Formula & Space group & Functional & Computed energy band gap [eV] \\
\hline
FeRu2(CO)6Cl6·8H2O & P-1 & HSE06 & 2.78 \\